Simulation summary

Formula & Symmetry & Case & Functional & Remark & E$_{form}$ [eV] \\
\hline
Hf$_{9}$O$_{3}$Re$_{4}$ & P6$_{3}$/mmc, hexagonal & neutral Hf-on-Re antisite (next to 6 Hf and 6 Re), pure-element reservoirs, 32-atom supercell & PET-OMAD-S (machine-learned potential) & - & 0.6 \\
MgN$_{5}$Zr$_{4}$ & I4/m, tetragonal & neutral Zr monovacancy, pure-element reservoirs, 30-atom supercell & PET-OMat-S (machine-learned potential) & - & 3.6 \\
CuSbSn & P3m1, trigonal & neutral Sn monovacancy, pure-element reservoirs, 27-atom supercell & SevenNet-l3i5 (machine-learned potential) & - & 0.8 \\
BaCdO$_{2}$ & Pnma, orthorhombic & neutral Cd monovacancy, Cd-rich conditions & r²SCAN & - & 4.1 \\
HfO2 & Pca21 & neutral O vacancy, site 4a at 0.23 0.96 0.75, O-rich & r²SCAN & - & 6.6 \\
CoCs$_{2}$FS$_{2}$ & P$\bar{3}$m1, trigonal & neutral Co-on-S antisite, pure-element reservoirs, 24-atom supercell & BLYP & doubtful: it includes the strain energy of another functional's geometry & 2.6 \\